Calculated properties

We ran r2SCAN on interstitial Br in Ti2ZnN in Cmcm (remark: with one Zn atom pushed out of its site) and found that its relaxation volume of one Br interstitial is 18.9 Å³.